According to r2SCAN+rVV10, Rb2LiBiCl6 (rubidium lithium bismuth chloride) [Fm-3m, no. 225] has an energy of formation of -1.88 eV/atom.